Simulation summary

trigonal RaAcAu3Pb [No. 156] by r2SCAN → cell volume V 181.7 Å³, number of atoms in the cell 6
monoclinic InAlS3 [No. 12] by MACE-MPA-0 (machine-learned potential) → unit cell volume (20 atoms) 429.7 Å³, volume per atom 21.49 Å³
monoclinic Sc6GeTe3Se2 [No. 12] by MACE-MPA-0 (machine-learned potential) → cell volume V (24 atoms) 557.6 Å³
NiFe [P-6m2] by EAM (force field) → cell volume (2 atoms) 22.61 Å³, volume per atom 11.31 Å³
triclinic LuFe2O4 [No. 1] by r²SCAN+U → unit cell volume (7 atoms) 86.31 Å³, volume per atom 12.33 Å³
La3BeVS7 [P63] by r2SCAN → volume of the unit cell 537.6 Å³, number of formula units Z 2
triclinic CuCoCl3Br [No. 1] by MACE-MPA-0 (machine-learned potential) → unit cell volume 178.4 Å³, number of formula units Z 1, volume per atom 29.73 Å³
tetragonal Fe5NiSi2 [No. 115] by r2SCAN → unit-cell volume 88.64 Å³, number of formula units Z 1, volume per atom 11.08 Å³
rhombohedral In2PN [No. 160] by r2SCAN → unit cell volume (hexagonal axes) 244.6 Å³, number of formula units Z 3
trigonal Sr2TiH6 [No. 164] by PBE → conventional cell volume (9 atoms) 110.4 Å³
tetragonal KNaZnTe2 [No. 119] by vdW-DF3-opt1 → unit cell volume (Z = 2) 301.5 Å³
monoclinic Pb7SSe3Te3 [No. 8] by PBEsol → unit cell volume 844.6 Å³, number of atoms in the cell 28